First-principles data

[r2SCAN] PbGeO₄ (space group No. 13): cell volume V (12 atoms) = 135.6 Å³
[r2SCAN] KBaLaScInN4 (space group P4/nmm): unit cell volume = 352.6 Å³, number of formula units Z = 2, volume per atom = 19.59 Å³